compound	space group	system	functional	volume per atom [Å³ per atom]
LiSe2V	R3m	+0.75% biaxial strain in the (0001) plane	DFT (PBEsol)	17
Li3LuO3	R-3	-	hybrid DFT (HSE06)	10
ordered CaMg0.2Zn0.8	P4/mmm	-	DFT (r2SCAN)	26
SbSe6Tl5	C2/m	-	r2SCAN+rVV10	28